CuGa5O8 in F-43m was studied in HSE06, where its calculated band gap equals 0.3 eV.
Within r²SCAN, Au5IrSc6 in Cmmm is found to have an energy of formation of -0.9 eV per atom.